r²SCAN+rVV10 predicts that Bi<sub>6</sub>TeO<sub>12</sub> [R-3] has a cell volume V (hexagonal axes, 57 atoms) of 874.4 Å³.

HSE06 predicts that In3Ga2PAs4 [Imm2] has a cell volume V of 512.5 Å³ and a number of atoms in the cell of 20.

r2SCAN predicts that TiMo2In [F-43m] has a cell volume V (Z = 4) of 269.3 Å³ and a volume per atom of 16.83 Å³.

OFR2 gives BeZn<sub>3</sub>Se<sub>2</sub>S<sub>2</sub> [Cmm2] a cell volume V of 310.3 Å³ and a number of formula units Z of 2.

r2SCAN predicts that CuZnSn2O6 [R3] has a cell volume V (hexagonal axes, Z = 3) of 340.1 Å³.

r²SCAN+rVV10 predicts that Ca2PdGa [R3m] has a cell volume V (hexagonal axes) of 343.9 Å³ and a number of formula units Z of 3.

rev-vdW-DF2 gives ordered BiSbS<sub>1.5</sub>Te<sub>1.25</sub>Se<sub>0.25</sub> [Pm] a cell volume V (20 atoms) of 575.0 Å³ and a volume per atom of 28.75 Å³.

PBEsol gives tetragonal TiAg2BeSe4 [I-4] a cell volume V of 360.2 Å³ and a number of formula units Z of 2.